{"formula": "Ca4Sb2S", "sg": "I4/mmm", "xc": "r²SCAN+rVV10 shifted to the HSE06 gap", "calculated E_onset − E_g [eV]": 0.58, "absorption threshold for vertical transitions at α = 10 μm⁻¹ [eV]": 2.36, "absorption coefficient at 589 nm from direct transitions [per μm]": 2.5, "theoretical maximum power conversion efficiency of a 0.5 μm thick solar cell from direct absorption [%]": 14.9}
{"formula": "P6/mmm LaZn5(10-10) on Fm-3m MgO(100)", "xc": "r²SCAN+rVV10 with HSE06 band edges", "remark": "this method failed a lab check: a barrier's change between two metals on one substrate", "n-type Schottky barrier [eV]": 2.81, "p-type Schottky barrier [eV]": 3.88}
{"formula": "Y-Ga-Al compound Y4Ga12Al", "sg": "Im-3m", "xc": "r2SCAN", "volume-normalised absorption cross-section of a small spherical particle in water over 400–700 nm [μm²/μm³]": 11, "volume-normalised absorption cross-section of a small spherical particle in water over 700–1350 nm [μm²/μm³]": 2.7}
{"formula": "Fe-Co-Pd compound Fe2Co9Pd", "sg": "P3m1", "case": "-1% uniaxial strain along [0001]", "xc": "r2SCAN", "net magnetization [Bohr magnetons per atom]": 1.8}
{"formula": "CsGaSbH", "sg": "P3m1", "xc": "r²SCAN+rVV10", "valence-band hole effective mass within the ab plane [mₑ]": 0.28, "m_h* (∥ c) [mₑ]": 15}
{"formula": "F-43m CdS (110) grown on F-43m CdTe (110)", "xc": "r²SCAN+rVV10", "interfacial work of separation [J/m²]": 0.273, "shortest interatomic distance across the interface [angstrom]": 2.54, "interfacial dipole energy [eV]": 0.488}
{"formula": "AlPS4", "sg": "P21/c", "xc": "r²SCAN+rVV10", "formation energy per atom [eV atom⁻¹]": -0.7}
{"formula": "Sc8C3As2", "sg": "C2/m", "xc": "r2SCAN", "average QTAIM charge of Sc [e]": 1.46, "average QTAIM charge of C [e]": -2.47, "average QTAIM charge of As [e]": -2.13}
{"formula": "Ni3Ti-type Pt3Hf", "case": "electron carriers", "xc": "HSE06+SOC", "Seebeck coefficient at 900 K and a carrier concentration of 1e+18 cm⁻³ [uV/K]": 1, "Seebeck coefficient at 900 K and a carrier concentration of 1e+19 cm⁻³ [uV/K]": 1, "Seebeck coefficient at 900 K and a carrier concentration of 1e+20 cm⁻³ [uV/K]": -2, "Seebeck coefficient at 900 K and a carrier concentration of 1e+21 cm⁻³ [uV/K]": -17}
{"formula": "Ba2MgAl2Sb4", "sg": "C2/m", "xc": "r²SCAN+rVV10", "second-order elastic constant C46 [GPa]": 7.2}
{"formula": "GdPd2Ge2 (gadolinium palladium germanide)", "sg": "I4/mmm", "xc": "r2SCAN", "shear modulus [GPa]": 40.9, "Young's modulus (Y) [GPa]": 110, "Poisson's ratio": 0.35, "theoretical density [g/cm³]": 9.31, "B [GPa]": 120, "elastic anisotropy index Aᵁ": 0.38}
{"formula": "K3LaCl6 (potassium lanthanum chloride)", "sg": "P21/c", "xc": "r²SCAN+rVV10", "average volume per atom [Å^3/atom]": 32}